Computed values

We ran HSE06 on KGe₂I₅ (No. 140) and found that its calculated band gap is 1.7 eV. When HgCd2S3 (P3m1) is calculated with WC, the calculated band gap is 0.3 eV. We ran r2SCAN on PtZn (No. 187) and found that its calculated band gap is 0.0 eV. We ran r²SCAN+U on Cr₃F₇ (No. 13) and found that its calculated band gap is 2.4 eV. In the lab, AuSc (CsCl type, Pm-3m) shows a band gap of 0 eV (a metal, no gap). We ran r2SCAN on AuSc (No. 166) and found that its calculated band gap is 0.0 eV. When SrCsPS₄ (No. 4) is calculated with PBE, the calculated band gap is 2.8 eV. We ran HSE06 on LiFrS (No. 198) and found that its calculated band gap is 3.4 eV. When TiO (P63/mmc) is calculated with PBEsol, the calculated band gap is 0.0 eV. We ran r²SCAN+U+rVV10 on tetragonal scheelite VBiO₄ and found that its calculated band gap is 2.4 eV. We ran r2SCAN on AgScSeS (F-43m) and found that its calculated band gap is 1.4 eV. When Sn₃Sr₄ (No. 220) is calculated with PBEsol, the calculated band gap is 0.0 eV. Measurements on ZnHoCsTe3 (Cmcm) find a band gap of 2.12 eV (approximate value). When ZnHoCsTe₃ (No. 63) is calculated with HSE06 (remark: 4f levels left out), the calculated band gap is 2.1 eV. We ran HSE06 on HfOBr₂ (No. 71) and found that its calculated band gap is 3.5 eV. We ran PBE on ordered HfSn₀.₂₅Ge₀.₂₅Si₀.₅O₄ (No. 115) (-1.6% [001] uniaxial strain) and found that its calculated band gap is 4.0 eV. We ran HSE06 on BaB₄O₇ (No. 148) and found that its calculated band gap is 6.1 eV. We ran DD-r²SCANH with spin-orbit coupling on RhAlO₃ (No. 12) and found that its calculated band gap is 3.9 eV. When T2-MgAl2C2 (P-3m1) (+1.6% biaxial strain in the (11-20) plane) is calculated with HSE06, the calculated band gap is 2.5 eV. We ran PBEsol on Rh₂Pt₃CoFe₂ (No. 25) and found that its calculated band gap is 0.0 eV. We ran r²SCAN+U on FeLi₂O₄ (No. 70) and found that its calculated band gap is 1.5 eV. We ran HSE06 on BaPb2(AsO4)2 (R-3m) and found that its calculated band gap is 4.7 eV. When Cd2ZnHgS2Se2 (Pm) (1 + 1 superlattice) is calculated with HSE06, the calculated band gap is 1.1 eV. When half-Heusler BiPtSc is calculated with HSE06, the calculated band gap is 0.0 eV. When Zn₂CaP₂ (No. 164) is calculated with HSE06, the calculated band gap is 1.6 eV. When ordered PdGe₀.₅Si₀.₅ (No. 25) is calculated with PBEsol, the calculated band gap is 0.0 eV.